Calculated properties

DFT (LDA) predicts that As5SbSe2Te7 [P3m1] has a conventional cell volume (Z = 1) of 400.2 Å³.

r2SCAN+rVV10 predicts that Li8BaAu [P-3m1] has a cell volume V (Z = 1) of 235.0 Å³.

DFT-PBE predicts that Ru3W2 [I4/mmm] has a volume of the unit cell (10 atoms) of 148.9 Å³.

BEEF-vdW gives AgBaIn6 [P4/mmm] a cell volume V (Z = 1) of 239.9 Å³.

r2SCAN+rVV10 predicts that K2PdTe2 [Immm] has a unit cell volume (10 atoms) of 319.1 Å³.

r2SCAN+U gives Gd2Ni2O5 [P4/mmm] a volume of the conventional unit cell (9 atoms) of 103.9 Å³.

DFT-r2SCAN gives B2Fe5Pd [Immm] a unit cell volume (16 atoms) of 172.5 Å³.

SevenNet-l3i5 (machine-learned potential) gives CHfNNb [R3m] a volume of the conventional unit cell (hexagonal axes) of 140.1 Å³ and a number of formula units Z of 3.

DFT-PBE predicts that CoCr2O7 [C2] has a unit cell volume (Z = 2) of 270.0 Å³ and a volume per atom of 13.50 Å³.

DFT-r2SCAN gives Cl2SV2 [R3m] a unit-cell volume (hexagonal axes) of 295.8 Å³ and a number of formula units Z of 3.

DFT (LDA) predicts that C2CaO6Pb [R-3] has a unit cell volume (hexagonal axes, 30 atoms) of 380.1 Å³.

PBEsol+D3 gives SnSi2O6 [C2] a volume of the unit cell of 231.4 Å³ and a number of atoms in the cell of 18.